Simulation summary

SrTiV₂O₈ [C2/m], valence-band holes | HSE06 + SOC | maximum S²σ/τ at 300 K: 8.5 ×10¹⁰ W/(m K² s) | maximum S²σ/τ at 600 K: 19 ×10¹⁰ W/(m K² s) | maximum S²σ/τ at 900 K: 26 ×10¹⁰ W/(m K² s)
Hf₃Mo₂Pt [P3̄m1] | DFT (r2SCAN) | average volume per atom: 17.9 Å³/atom
Rh5Ir4Pt [P4/mmm] | DFT (r2SCAN) | calculated band gap: 0.00 eV
TaNiPd [P4/nmm] | DFT (r2SCAN) | D(E_F): 0.388 per eV per atom